First-principles data

At the r2SCAN+rVV10 level, LuRhSn [P-62m, #189] shows a magnetic moment of 0.00 μB/formula unit. According to PBE, layered antiperovskite Na4OI2 has a magnetic moment of 0.00 μB/formula unit. According to r2SCAN+rVV10, CsRbTc2I6 [Fm-3m, #225] has a magnetic moment of 0.00 μB/formula unit. According to r2SCAN+D4, ZrPtGe [Pnma, #62] has a magnetic moment of 0.00 μB/formula unit. At the r2SCAN+rVV10 level, Ag3CrSe4 [P-43m, #215] shows a magnetic moment of 1.22 μB/formula unit. At the r2SCAN level, CuZn2O3 [P4_2/mmc, #131] shows a magnetic moment of 0.00 μB/formula unit. According to r2SCAN+rVV10, TlNdTe2 [R-3m] (remark: 4f moments left out) has a magnetic moment of 0.00 μB/formula unit. According to r2SCAN, GeSeS [I212121] has a magnetic moment of 0.00 μB/formula unit.